When intermetallic FeNi$_{2}$Pt (space group I$\bar{4}$m2) is calculated with r²SCAN, the volume is 12.2 Å³ per atom.

When F-43m ZnTe(100) on P-3m1 SrMg2As2(10-11) is calculated with r²SCAN+rVV10, the work of separation W$_{sep}$ is 0.713 J m-2, the shortest interatomic distance across the interface is 2.42 angstrom and the interface dipole is 1.23 eV.

When cesium rubidium telluride (CsRbTe$_{3}$) (space group Cmc2$_{1}$) is calculated with r²SCAN+rVV10, the bulk modulus is 14 GPa.

We ran r²SCAN+rVV10 on francium copper oxide (Fr$_{2}$CuO$_{2}$) (space group I4/mmm) and found that its density of states at the Fermi level is 0.66 per eV per atom.

We ran r²SCAN on BiGeSbO$_{6}$ (space group P312) and found that its average atomic basin volume of bismuth from Bader analysis is 17.9 Å3, its average atomic basin volume of germanium from Bader analysis is 6.1 Å3, its average atomic basin volume of antimony from Bader analysis is 9.0 Å3 and its average atomic basin volume of oxygen from Bader analysis is 13.6 Å3.

When barium gallium selenide (Ba$_{5}$Ga$_{2}$Se$_{8}$) (space group Cmce) is calculated with r²SCAN+rVV10, the bulk modulus is 37 GPa.

When Gd2Ir2O7 (space group Fd-3m) is calculated with r²SCAN, the dν/dP of the highest-wavenumber mode is 5.4 cm-1/GPa, the γ$_{i}$ of the highest-frequency mode is 1.77, the lowest Grüneisen parameter among modes from 50 cm-1 upward is 0.65 and the bulk modulus is 215 GPa.

We ran r²SCAN on Zn on H-terminated diamond(111) and found that its interfacial energy is -0.60 J m-2.

We ran r²SCAN with HSE06 band edges on Co on Ta's site in M-YTaO4 (space group C2/c) and found that its no-phonon line energy for electron trapping by the defect in charge state -1 is 3.26 eV, its Franck–Condon relaxation energy on electron trapping by the -1 charge state is 0.89 eV, its avg. phonon energy (e⁻ capture at q = -1) is 69 meV, its lower bound to the Huang-Rhys S factor for electron capture at a centre in charge state -1 is 12.9, its configuration-coordinate crossing-point barrier for electron capture by the -1 charge state is 1.58 eV and its photoluminescence peak energy for radiative recombination of a conduction-band electron with the defect in charge state -1 is 2.37 eV.

We ran r²SCAN on sodium cadmium chloride (Na$_{2}$Cd$_{3}$Cl$_{8}$) (space group R$\bar{3}$m) and found that its heat of formation is -1.60 eV atom⁻¹.

When lead bismuth selenide (Pb$_{5}$Bi$_{2}$Se$_{8}$) (space group P$\bar{3}$m1) is calculated with r²SCAN+rVV10, the d$_{NN}$(Bi–Se) is 2.87 angstrom and the d$_{NN}$(Pb–Se) is 3.05 angstrom.

When MgZn$_{3}$Ge$_{2}$O$_{8}$ (space group R$\bar{3}$m) is calculated with GGA-PBEsol, the ⟨ε$_{∞}$⟩ is 4.356, the directionally averaged long-wavelength refractive index is 2.087 and the double refraction (n$_{e}$ − n$_{o}$) is 0.028.

We ran r²SCAN on K$_{2}$Cu$_{5}$(OH)$_{4}$Cl$_{8}$·2H$_{2}$O (space group Pc) and found that its d$_{NN}$(O–H) is 0.97 angstrom, its d$_{NN}$(Cu–O) is 1.96 angstrom, its d$_{NN}$(Cu–Cl) is 2.20 angstrom and its d$_{NN}$(K–O) is 2.73 angstrom.

When YPS$_{4}$ (space group C2/m) is calculated with r²SCAN+rVV10, the d$_{NN}$(P–S) is 2.01 angstrom and the d$_{NN}$(Y–S) is 2.69 angstrom.

When a substitutional gold impurity at the manganese site in manganese gallium oxide (MnGa$_{2}$O$_{4}$) (space group I$\bar{4}$) (1-in-5 replacement) is calculated with GGA-PBEsol, the total magnetization of the cell is 19 μB and the largest on-site spin moment is 4.036 μB.

We ran HSE on Bi$_{2}$Hf$_{24}$Zr$_{11}$Ge$_{11}$O$_{96}$ (space group P1) and found that its computed bandgap is 2.50 eV.

We ran r²SCAN+rVV10 on potassium gallium antimonide (KGaSb$_{4}$) (space group Pnma) and found that its principal component of the electric field gradient at the potassium site is 0.32 ×10²¹ V/m², its η$_{Q}$(K) is 0.82, its K NQCC (absolute value) is 0.474 MHz, its maximum potassium nuclear quadrupole resonance (NQR) frequency is 0.262 MHz, its principal component of the electric field gradient at the gallium site is 0.73 ×10²¹ V/m² and its η$_{Q}$(Ga) is 0.19.

We ran r²SCAN on intermetallic Sc$_{8}$Co$_{2}$Ru (space group C2/m) and found that its single-crystal elastic constant C46 is -1.7 GPa.

We ran GGA-PBEsol on intermetallic La$_{2}$In (space group P6$_{3}$/mmc) and found that its ρ is 7.02 g cm⁻³, its decomposition energy ΔE$_{d}$ (compound minus competing phases) is 24 meV per atom and its N(E$_{F}$) is 1.50 per eV per atom.

When Sr2Ni(BO3)2 (space group C2/m) (at 600 K) is calculated with r²SCAN+U, the frequency at 50% cumulative lattice thermal conductivity for 100 nm grains is 78 cm⁻¹ and the frequency at 90% cumulative lattice thermal conductivity for 100 nm grains is 282 cm⁻¹.

We ran r²SCAN on strontium holmium osmium oxide (Sr$_{2}$HoOsO$_{6}$) (space group C2/m) and found that its total magnetization excluding 4f moments is 0.00 μB per formula unit.

We ran HSE on intermetallic BaAuIn$_{3}$ (space group I4mm) ((110) in-plane biaxial strain of +2%) and found that its lowest zone-center optical phonon frequency (negative if imaginary) is 47.34 cm⁻¹.

When C$_{15}$H$_{20}$ClNO$_{3}$ (space group P$\bar{1}$) is calculated with r²SCAN+rVV10, the m$_{e}$* (DOS) is 7.8 m0, the N$_{C}$ (300 K) is 5.5e+20 cm^-3, the energy distance from the lowest conduction band to the next is 0.09 eV, the hole effective mass m$_{h}$* is 25 m0, the m$_{dh}$* is 12 m0 and the N$_{v}$ at 300 K is 1e+21 cm^-3.

We ran r²SCAN on the (11-20) surface of CoPt3 (space group R-3m) (8.2 Å film) and found that its surface energy γ is 2.18 J m-2.

We ran TASK on Rb$_{2}$SeI$_{6}$ (space group Fm$\bar{3}$m) and found that its effective mass of electrons is 0.35 m0.

When F on S's site in 3R-MoS2 (space group R3m) (site 3a at 0 0 0.42) is calculated with r²SCAN+rVV10 with HSE06 band edges, the no-phonon line energy for electron trapping by the defect in charge state +1 is 0.73 eV, the Franck–Condon relaxation energy on electron trapping by the +1 charge state is 0.23 eV, the avg. phonon energy (e⁻ capture at q = +1) is 18 meV, the lower bound to the Huang-Rhys S factor for electron capture at a centre in charge state +1 is 12.7, the configuration-coordinate crossing-point barrier for electron capture by the +1 charge state is 0.27 eV and the photoluminescence peak energy for radiative recombination of a conduction-band electron with the defect in charge state +1 is 0.50 eV.

We ran r²SCAN on ordered Ba$_{0.5}$Sr$_{0.5}$Mg (space group Fm$\bar{3}$m) and found that its average partial charge on barium by Bader partitioning is 0.88 e, its average partial charge on strontium by Bader partitioning is 1.14 e and its average partial charge on magnesium by Bader partitioning is -1.01 e.

When Hf2AuGa3 (space group Cm) is calculated with r²SCAN, the density of states at the Fermi level is 0.40 per eV per atom.

We ran r²SCAN on Sc7As2Te2 (space group Imm2) and found that its volume is 22.1 Å³ per atom.

When HfGeSe$_{4}$ (space group I4$_{1}$/a) is calculated with TASK, the computed bandgap is 0.00 eV.

When Ba4US6 (space group R-3c, no. 167) is calculated with r²SCAN+rVV10, the convex hull distance ΔE$_{hull}$ is 0.0 meV per atom, the cohesive energy of the solid is 5.34 eV atom⁻¹, the ρ is 4.98 g cm⁻³ and the E$_{form}$ (SOC) is -2.308 eV atom⁻¹.

When conduction electrons in LaOBr (space group P4/nmm) is calculated with r²SCAN + SOC, the Seebeck coefficient at 900 K and a carrier concentration of 1e+18 cm⁻³ is -625 uV/K, the Seebeck coefficient at 900 K and a carrier concentration of 1e+19 cm⁻³ is -427 uV/K, the Seebeck coefficient at 900 K and a carrier concentration of 1e+20 cm⁻³ is -235 uV/K and the Seebeck coefficient at 900 K and a carrier concentration of 1e+21 cm⁻³ is -75 uV/K.